Task: estimate the r²SCAN+rVV10 result for BaSr<sub>2</sub>GeO (P4/mmm, No. 123).
Answer: electric field gradient (EFG) V<sub>zz</sub> at oxygen nuclei -2.19 ×10²¹ V/m², O-site field-gradient asymmetry parameter 0.00, abs(C<sub>Q</sub>) for O 1.36 MHz and frequency of the uppermost O NQR line 0.407 MHz

Q: What does DFT (r2SCAN) give for BaPd<sub>2</sub>SnS<sub>4</sub> (I-42m, No. 121)?
A: The electric field gradient (EFG) V<sub>zz</sub> at barium nuclei is -4.54 ×10²¹ V/m², the Ba-site field-gradient asymmetry parameter is 0.00, the abs(C<sub>Q</sub>) for Ba is 25.9 MHz, the frequency of the uppermost Ba NQR line is 13.0 MHz, the electric field gradient (EFG) V<sub>zz</sub> at tin nuclei is -3.73 ×10²¹ V/m² and the Sn-site field-gradient asymmetry parameter is 0.00.

Q: What does r²SCAN+rVV10 give for Eu<sub>3</sub>In<sub>2</sub>P<sub>4</sub> (Pnnm, No. 58)?
A: The electric field gradient (EFG) V<sub>zz</sub> at indium nuclei is -3.05 ×10²¹ V/m², the In-site field-gradient asymmetry parameter is 0.65, the abs(C<sub>Q</sub>) for In is 57.0 MHz and the frequency of the uppermost In NQR line is 9.16 MHz.

Q: What does r²SCAN+rVV10 give for AuSnS<sub>2</sub> (R-3m, No. 166)?
A: The electric field gradient (EFG) V<sub>zz</sub> at tin nuclei is 2.12 ×10²¹ V/m², the Sn-site field-gradient asymmetry parameter is 0.00, the electric field gradient (EFG) V<sub>zz</sub> at sulfur nuclei is 2.32 ×10²¹ V/m², the S-site field-gradient asymmetry parameter is 0.00, the abs(C<sub>Q</sub>) for S is 3.89 MHz and the frequency of the uppermost S NQR line is 1.94 MHz.